AlB2-type ZrB₂ / r²SCAN+D3 / unit cell volume (Z = 1) 30.48 Å³
monoclinic O1 Zr1 [C2/m, No. 12] / r2SCAN / cell volume V 273.2 Å³ / number of atoms in the cell 20 / volume per atom 13.66 Å³
monoclinic Hf1 O4 V1 [Pc, No. 7] / PBEsol / volume of the unit cell 125.1 Å³ / number of atoms in the cell 12
monoclinic Al1 Ga3 Sb4 [Cm, No. 8] / PBEsol / unit cell volume 463.8 Å³ / number of formula units Z 2
Sc3InAl2N6 [Pmmm] / PET-MAD-S 1.6 (machine-learned potential) / unit cell volume 127.3 Å³ / number of atoms in the cell 12
α-cristobalite SiO2 [P41212] / r²SCAN+D3(BJ) / volume of the unit cell 163.5 Å³ / number of formula units Z 4
BeCH4Br2 [Ama2] / r²SCAN+D3 / cell volume V (Z = 4) 506.6 Å³ / volume per atom 15.83 Å³
trigonal C1 Ga1 Hf1 Nb1 [P3̄m1, No. 164] / r²SCAN+SOC / volume of the unit cell 122.3 Å³ / number of atoms in the cell 8 / volume per atom 15.29 Å³
rutile WO₂ [P4₂/mnm, No. 136] / LAK / unit-cell volume (Z = 2) 67.45 Å³
trigonal F6 Li1 Pt1 Rb1 [P312, No. 149] / SevenNet-0 (machine-learned potential) / volume of the conventional unit cell 153.5 Å³ / number of formula units Z 1
monoclinic Al1 Li3 O6 Te1 [C2, No. 5] / r2SCAN / cell volume V (22 atoms) 210.1 Å³
monoclinic Ca2 N2 Y1 [C2/m, No. 12] / HSE12s / volume of the unit cell (10 atoms) 199.1 Å³
Mg2Ag3PdZn2 [Fmmm] / SG4 / unit cell volume 506.3 Å³ / number of formula units Z 4
rhombohedral Ni2 O6 Tc1 Ti1 [R3̄, No. 148] / r²SCAN+rVV10 / volume of the conventional unit cell (hexagonal axes) 603.6 Å³ / number of atoms in the cell 60 / volume per atom 10.06 Å³
B1 ZnO / rigid-ion Morse (force field) / unit cell volume 72.43 Å³ / number of formula units Z 4 / volume per atom 9.053 Å³
Zr2HfN [Immm] / mBEEF / cell volume 142.2 Å³ / number of atoms in the cell 8
trigonal Mo1 Pt2 Se5 Te1 [P3m1, No. 156] / rVV10 / conventional cell volume (9 atoms) 207.1 Å³ / volume per atom 23.01 Å³
tetragonal Bi1 Ga2 P1 [I4̄2d, No. 122] / r2SCAN / unit cell volume 405.3 Å³ / number of atoms in the cell 16
orthorhombic InS / LDA / unit cell volume 177.5 Å³ / number of formula units Z 4 / volume per atom 22.19 Å³
orthorhombic In1 Sn1 Zr1 [Cmcm, No. 63] / PBEsol / unit cell volume 265.0 Å³ / number of atoms in the cell 12
enargite-type Cu₃PSe₄ / r2SCAN / unit cell volume 326.2 Å³ / number of formula units Z 2 / volume per atom 20.39 Å³
Ga2NP [P3m1] / PBEsol / unit-cell volume 62.08 Å³ / number of formula units Z 1
tetragonal In1 Sb1 Ti1 [P4/nmm, No. 129] / PBEsol / conventional cell volume (Z = 2) 126.8 Å³ / volume per atom 21.13 Å³
ZrTiSnC [P63mc] / r2SCAN / unit-cell volume (Z = 2) 131.8 Å³